crystal	space group	method	result
Hg$_3$CdTe$_4$	P$\bar{4}$3m, cubic	r2SCAN+rVV10	energy above hull 4 meV/atom; cohesive energy 1.94 eV/atom; states at Fermi level 0.002 per eV per atom; unenhanced Sommerfeld coefficient 0.040 mJ/(mol K²); density 7.32 g/cm³; formation energy with spin-orbit coupling -0.258 eV/atom
Ca$_2$Ag$_3$Ga$_2$	C2/m, monoclinic	DFT-r2SCAN	energy above hull 66 meV/atom; cohesive energy 2.97 eV/atom; states at Fermi level 0.41 per eV per atom; unenhanced Sommerfeld coefficient 6.79 mJ/(mol K²); density 6.03 g/cm³
Ca$_2$Ir$_4$Ga$_3$Sn	P$\bar{4}$m2, tetragonal	DFT-r2SCAN	energy above hull 28 meV/atom; cohesive energy 5.05 eV/atom; states at Fermi level 0.40 per eV per atom; unenhanced Sommerfeld coefficient 9.3 mJ/(mol K²); density 10.28 g/cm³; formation energy with spin-orbit coupling -0.580 eV/atom
La$_2$RuPt$_3$P$_4$	P$\bar{4}$m2, tetragonal	DFT-r2SCAN	energy above hull 108 meV/atom; cohesive energy 5.58 eV/atom; states at Fermi level 0.30 per eV per atom; unenhanced Sommerfeld coefficient 7.0 mJ/(mol K²); density 10.23 g/cm³; formation energy with spin-orbit coupling -1.096 eV/atom
La$_2$PdCu$_2$	C2/m, monoclinic	DFT-r2SCAN	energy above hull 42 meV/atom; cohesive energy 4.36 eV/atom; states at Fermi level 0.58 per eV per atom; unenhanced Sommerfeld coefficient 6.85 mJ/(mol K²); density 7.33 g/cm³
ZnHf4N2S	P-6m2	DFT-r2SCAN	energy above hull 113 meV/atom; cohesive energy 6.29 eV/atom; states at Fermi level 0.29 per eV per atom; unenhanced Sommerfeld coefficient 5.52 mJ/(mol K²); density 11.72 g/cm³; formation energy with spin-orbit coupling -1.354 eV/atom
Sr$_3$PdCu	P2$_1$/m, monoclinic	DFT-r2SCAN	energy above hull 57 meV/atom; cohesive energy 2.93 eV/atom; states at Fermi level 0.59 per eV per atom; unenhanced Sommerfeld coefficient 6.95 mJ/(mol K²); density 4.31 g/cm³
Ca2Ag9In	R-3m	DFT-r2SCAN	energy above hull 91 meV/atom; cohesive energy 2.81 eV/atom; states at Fermi level 0.31 per eV per atom; unenhanced Sommerfeld coefficient 8.8 mJ/(mol K²); density 7.73 g/cm³
Y$_2$Fe$_3$Ir$_2$B$_4$	Fmmm, orthorhombic	DFT-r2SCAN	energy above hull 91 meV/atom; cohesive energy 6.06 eV/atom; states at Fermi level 0.15 per eV per atom; unenhanced Sommerfeld coefficient 3.8 mJ/(mol K²); density 9.44 g/cm³; formation energy with spin-orbit coupling -0.493 eV/atom
Ca$_2$Pd$_5$Cu$_2$Ge	P4/mbm, tetragonal	DFT-r2SCAN	energy above hull 67 meV/atom; cohesive energy 4.15 eV/atom; states at Fermi level 0.34 per eV per atom; unenhanced Sommerfeld coefficient 8.0 mJ/(mol K²); density 8.12 g/cm³
HfTa$_3$Si$_2$	Fmm2, orthorhombic	DFT-r2SCAN	energy above hull 34 meV/atom; cohesive energy 7.24 eV/atom; states at Fermi level 0.54 per eV per atom; unenhanced Sommerfeld coefficient 7.62 mJ/(mol K²); density 13.02 g/cm³; formation energy with spin-orbit coupling -0.658 eV/atom
CaCoB	P4/nmm, tetragonal	r2SCAN+rVV10	energy above hull 0.0 meV/atom; cohesive energy 4.80 eV/atom; states at Fermi level 0.18 per eV per atom; unenhanced Sommerfeld coefficient 1.26 mJ/(mol K²); density 3.59 g/cm³